DFT-r2SCAN predicts that LaIrO4 in P21/c has a n(O 2p) per atom summed over filled states of 4.8 and an occupied O 2p band centre relative to E_F of -3.70 eV.
DFT-r2SCAN gives ZrNi15Sb4 in P4/mmm a n(Zr 4d) per atom summed over filled states of 3.2, an occupied Zr 4d band centre relative to E_F of -3.31 eV, a n(Ni 3d) per atom summed over filled states of 8.9, an occupied Ni 3d band centre relative to E_F of -2.09 eV, a n(Sb 5s) per atom summed over filled states of 1.6 and an occupied Sb 5s band centre relative to E_F of -11.12 eV.
DFT-r2SCAN predicts that Ti3MnGa2C2 in P3m1 has a n(Ga 4p) per atom summed over filled states of 2.3, an occupied Ga 4p band centre relative to E_F of -2.81 eV, a n(C 2p) per atom summed over filled states of 3.4 and an occupied C 2p band centre relative to E_F of -3.94 eV.
DFT-r2SCAN predicts that Ca2Ir2Zn3In in Cm has a n(In 5p) per atom summed over filled states of 2.6 and an occupied In 5p band centre relative to E_F of -2.96 eV.
DFT-r2SCAN predicts that La4RhSb in C2/c has a n(Sb 5s) per atom summed over filled states of 1.5, an occupied Sb 5s band centre relative to E_F of -9.47 eV, a n(Sb 5p) per atom summed over filled states of 3.6 and an occupied Sb 5p band centre relative to E_F of -2.80 eV.
r²SCAN+rVV10 predicts that PbTcCl6 in C2/m has a n(Pb 6s) per atom summed over filled states of 2.0, a DOS-weighted average of E − E_VBM over occupied Pb 6s states of -6.63 eV, a n(Pb 6p) per atom summed over filled states of 1.2, a n(Tc 4d) per atom summed over filled states of 5.1, a DOS-weighted average of E − E_VBM over occupied Tc 4d states of -2.90 eV and a n(Cl 3p) per atom summed over filled states of 5.4.
DFT-r2SCAN gives CdUTiO6 in P-31c a n(Ti 3d) per atom summed over filled states of 1.9, a DOS-weighted average of E − E_VBM over occupied Ti 3d states of -2.90 eV, a n(O 2p) per atom summed over filled states of 4.7 and a DOS-weighted average of E − E_VBM over occupied O 2p states of -2.24 eV.
DFT-r2SCAN gives Sr2NiIn2Sn4 in I4/mmm a n(Ni 3d) per atom summed over filled states of 9.0, an occupied Ni 3d band centre relative to E_F of -1.98 eV, a n(In 5s) per atom summed over filled states of 1.4, an occupied In 5s band centre relative to E_F of -5.29 eV, a n(In 5p) per atom summed over filled states of 2.1 and an occupied In 5p band centre relative to E_F of -3.19 eV.
DFT-r2SCAN gives PdCuGa2 in P4/mmm a n(Ga 4p) per atom summed over filled states of 2.3 and an occupied Ga 4p band centre relative to E_F of -4.47 eV.
DFT-r2SCAN predicts that VFe4Ni3 in Immm has a n(V 3d) per atom summed over filled states of 4.0, an occupied V 3d band centre relative to E_F of -2.50 eV, a n(Fe 3d) per atom summed over filled states of 6.7, an occupied Fe 3d band centre relative to E_F of -2.97 eV, a n(Ni 3d) per atom summed over filled states of 8.8 and an occupied Ni 3d band centre relative to E_F of -2.42 eV.
DFT-r2SCAN gives Ni3Te2 in R32 a n(Ni 3d) per atom summed over filled states of 8.9, an occupied Ni 3d band centre relative to E_F of -1.89 eV, a n(Te 5s) per atom summed over filled states of 1.8, an occupied Te 5s band centre relative to E_F of -12.55 eV, a n(Te 5p) per atom summed over filled states of 4.3 and an occupied Te 5p band centre relative to E_F of -4.56 eV.
DFT-r2SCAN gives SrRhPdGa2 in P4/nmm a n(Rh 4d) per atom summed over filled states of 8.6, an occupied Rh 4d band centre relative to E_F of -2.38 eV, a n(Pd 4d) per atom summed over filled states of 9.4, an occupied Pd 4d band centre relative to E_F of -3.37 eV, a n(Ga 4s) per atom summed over filled states of 1.3 and an occupied Ga 4s band centre relative to E_F of -6.66 eV.